Simulation summary

DFT-LDA run on CdHgZn2Te4 [Pm] finished: cell volume V (8 atoms) = 237.5 Å³, volume per atom = 29.69 Å³
DFT (PBE) run on CsCl-type titanium nitride [Pm-3m] finished: cell volume = 18.32 Å³, number of atoms in the cell = 2
r2SCAN meta-GGA run on Al2GeO6Zr [P-3m1] finished: cell volume (10 atoms) = 113.6 Å³, volume per atom = 11.36 Å³
r²SCAN+rVV10 run on MgZn4S5 [R3m] finished: unit cell volume (hexagonal axes, 30 atoms) = 598.5 Å³, volume per atom = 19.95 Å³
DFT (PBE) run on AlGa2P2Sb [Imm2] finished: volume of the unit cell = 284.3 Å³, number of formula units Z = 2, volume per atom = 23.70 Å³
DFT (PBEsol) run on ZrMnNi2 [Pmmm] (remark: not the ground state) finished: unit-cell volume = 52.75 Å³, number of atoms in the cell = 4, volume per atom = 13.19 Å³
optB86b-vdW run on NiPtRuW [I-4m2] finished: conventional cell volume (8 atoms) = 110.2 Å³, volume per atom = 13.78 Å³
rSCAN run on fcc platinum finished: unit cell volume = 61.41 Å³, number of atoms in the cell = 4, volume per atom = 15.35 Å³
r2SCAN meta-GGA run on GaLuMn [Pnma] finished: unit cell volume (Z = 4) = 231.5 Å³, volume per atom = 19.29 Å³
LAK run on Cs2NaAlCl6 [Fm-3m] finished: volume of the unit cell (40 atoms) = 1076 Å³, volume per atom = 26.89 Å³
r2SCAN meta-GGA run on Ca2SnO4 [Pbam] finished: unit cell volume = 182.3 Å³, number of atoms in the cell = 14
r2SCAN meta-GGA run on In2PSb [P-4m2] finished: unit cell volume = 120.9 Å³, number of formula units Z = 1, volume per atom = 30.23 Å³
vdW-DF-cx run on barium monosilicide [Pnma] finished: cell volume V (8 atoms) = 242.3 Å³
AM05 run on Co4TaW [P-3m1] finished: unit cell volume (12 atoms) = 141.6 Å³
DFT (PBEsol) run on In4P3Sb [P-43m] finished: volume of the unit cell = 220.5 Å³, number of formula units Z = 1, volume per atom = 27.56 Å³
MACE-MPA-0 (machine-learned potential) run on CoFe2Hf3Pt6 [C2/m] finished: unit cell volume = 368.3 Å³, number of atoms in the cell = 24, volume per atom = 15.35 Å³
r²SCAN+D3(BJ) run on CS2Ti2 [I4/mmm] finished: unit cell volume = 174.6 Å³, number of atoms in the cell = 10
r2SCAN meta-GGA run on MnTe2Tl [I-4m2] finished: volume of the conventional unit cell = 258.1 Å³, number of formula units Z = 2
HSE06 hybrid DFT run on TiTa [Imma] finished: unit cell volume (8 atoms) = 140.8 Å³
GFN1-xTB (tight binding) run on boron nitride [P-6m2] finished: unit cell volume = 12.18 Å³, number of formula units Z = 1
DFT (PBEsol) run on SnGeSi2O8 [Pm] finished: cell volume = 111.4 Å³, number of atoms in the cell = 12, volume per atom = 9.280 Å³
DFT (PBEsol) run on K2Se6Sn2Zn [P4/ncc] finished: conventional cell volume (Z = 4) = 1295 Å³
r²SCAN+SOC run on HfN2Ti3 [Imma] finished: unit cell volume = 313.5 Å³, number of atoms in the cell = 24
r2SCAN meta-GGA run on Os2U [Fd-3m] finished: cell volume V (Z = 8) = 425.8 Å³
r²SCAN+rVV10 run on As3BaKMgMn2 [P4/nmm] finished: unit cell volume = 387.2 Å³, number of formula units Z = 2
MACE-MPA-0 (machine-learned potential) run on Ge2PbSn [P-4m2] finished: unit cell volume = 121.3 Å³, number of formula units Z = 1
r2SCAN meta-GGA run on Pt5Tm [F-43m] finished: cell volume V (Z = 4) = 411.4 Å³
DFT (PBEsol) run on Ge5SeSnTe5 [Cm] finished: unit cell volume = 629.0 Å³, number of formula units Z = 2
MACE-MPA-0 (machine-learned potential) run on CaHf2O6Sr [Amm2] finished: unit cell volume = 283.3 Å³, number of formula units Z = 2, volume per atom = 14.16 Å³
MACE-MPA-0 (machine-learned potential) run on Pt4CoRhCu8 [P2/m] finished: volume of the unit cell = 187.7 Å³, number of atoms in the cell = 14, volume per atom = 13.41 Å³
MACE-MPA-0 (machine-learned potential) run on PtSi2Ti [P4/mmm] finished: cell volume V = 55.32 Å³, number of formula units Z = 1
r2SCAN meta-GGA run on CdIn2S4 [Ama2] finished: cell volume = 734.9 Å³, number of atoms in the cell = 28, volume per atom = 26.25 Å³